DFT results

* LiCmMo2O8 (I-4): DFT-r2SCAN distance to the next valence band of its spin 0.16 eV
* LaMgSb2 (P4/nmm): r2SCAN+rVV10 field gradient Vzz (La) -1.01 ×10²¹ V/m², field gradient's asymmetry (La) 0.00, quadrupole coupling size (La) 5.05 MHz, highest NQR line (La) 1.08 MHz, field gradient Vzz (Mg) -0.19 ×10²¹ V/m², field gradient's asymmetry (Mg) 0.00